| compound | symmetry | case | method | remark | result |
|---|---|---|---|---|---|
| C₁₃H₂₀BrNO₄ | P1̄ | - | HSE06 | - | computed band-gap energy 4.81 eV |
| Fr3OsH7 | Fmm2 | - | HSE06 | - | computed minimum direct band gap 2.96 eV; computed Eg (with SOC) 2.84 eV; computed Eg^dir (with SOC) 2.84 eV |
| ordered BeSn₀.₅Ge₀.₅As₂ | I4̄ | - | r2SCAN | - | cV(298 K) 0.339 J g⁻¹ K⁻¹ |
| Ac1 B1 N2 | P1̄ | - | r2SCAN | - | E_above_hull 0.0 meV/atom; crystal binding energy relative to isolated atoms 6.32 eV per atom; density 7.90 g/cm3; formation energy E_f calculated with spin–orbit coupling (SOC) -1.491 eV per atom |
| Cd1 K1 Na1 Te2 | I4̄m2 | - | vdW-DF3-opt1 | - | cell volume per atom 32.4 Å^3/atom |
| As2 Au3 H3 La3 Sb1 | R3 | - | PBEsol | - | transverse acoustic velocity vT in polycrystalline form 2.218 km/s; θD from elastic constants 276.5 K |
| low quartz (silicon dioxide) | - | nitrogen–boron complex (N_O–B_Si) | PBE0 | B_Si–N_O(+3) may not be converged; B_Si–N_O(+2) has rearranged away from the named sites; the host may rearrange around B_Si–N_O(+2); the host may rearrange around B_Si–N_O(+3) | (2+/3+) CTL above the VBM 0.54 eV |
| As1 La4 Te7 | P4̄m2 | - | r2SCAN+rVV10 | - | crystal elongation from the Wulff construction 1; equilibrium morphology flatness 1.17; area-weighted mean surface energy from the Wulff construction 0.56 J/m²; E_form (5 nm NP) -1.452 eV per atom; sphericity of the Wulff shape 0.88 |
| Eu11 Sb12 Zn6 | C2/m | - | r2SCAN+rVV10 | - | heat of formation -0.97 eV per atom |
| Al1 Cl6 Li1 Tl2 | Fm3̄m | - | r2SCAN | - | zz component of the Li electric-field-gradient tensor in its principal axis system 0.00 ×10²¹ V/m²; zz component of the Tl electric-field-gradient tensor in its principal axis system 0.00 ×10²¹ V/m²; zz component of the Al electric-field-gradient tensor in its principal axis system 0.00 ×10²¹ V/m²; zz component of the Cl electric-field-gradient tensor in its principal axis system 10.8 ×10²¹ V/m²; Cl-site field-gradient asymmetry parameter 0.00; abs(CQ) for Cl 21.3 MHz |
| Al3 As2 Sb1 | Imm2 | - | N12 | - | heat of formation -0.20 eV per atom |
| Ru₃Pt electrode on amorphous SiO₂ | - | - | r2SCAN with HSE06 band edges | a learned potential made the glass; doubtful | Schottky barrier height for holes 4.61 eV |